Crystal  Symmetry  Functional  Result
SmMgZn4  F-43m  GGA-PBE  cell volume (24 atoms) 446.4 Å³
TiTaNbMo3  Cmm2  LDA  cell volume V 188.6 Å³; number of formula units Z 2
HgGa2Se4  P-42m  PET-OMat-S (machine-learned potential)  conventional cell volume 190.3 Å³; number of atoms in the cell 7; volume per atom 27.18 Å³
NiCuAl  I4mm  BLYP  cell volume (Z = 2) 76.57 Å³; volume per atom 12.76 Å³
CdAl2O4  R-3m  r²SCAN  unit-cell volume (hexagonal axes, 21 atoms) 230.6 Å³
InGa2Se4  Pm  rev-vdW-DF2  cell volume 332.4 Å³; number of atoms in the cell 14
Mg2HgIn  P4/mmm  r²SCAN  conventional cell volume 86.24 Å³; number of atoms in the cell 4
ScZrRuRh  F-43m  MS-B86bl  conventional cell volume (Z = 4) 272.7 Å³